Simulation summary

goslarite (ZnSO$_4$·7H$_2$O) / DFT (r2SCAN) / unit cell volume: 950.4 Å³ / number of atoms in the cell: 108 / volume per atom: 8.800 Å³
ScRh2PtB (P4/mmm) / PET-OMat-S (machine-learned potential) / unit cell volume (Z = 1): 71.65 Å³
Al4W5 (I4/mmm) / DFT (r2SCAN) / unit cell volume (18 atoms): 279.1 Å³
tetragonal BaCu$_2$As$_2$ (I4/mmm) / DFT (r2SCAN) / unit cell volume: 208.1 Å³ / number of atoms in the cell: 10
PbCl2-type ThS$_2$ / DFT (PBEsol) / unit cell volume: 260.3 Å³ / number of formula units Z: 4
tetragonal Zr$_2$P$_3$S (P4mm) / DFT (r2SCAN) / unit cell volume: 101.9 Å³ / number of formula units Z: 1
tetragonal PbSnO$_2$ (P4mm) / r2SCAN+rVV10 / unit cell volume: 73.60 Å³ / number of formula units Z: 1
orthorhombic CdPbAs$_2$ (Ama2) / r2SCAN+D3(BJ) / unit cell volume: 947.9 Å³ / number of formula units Z: 8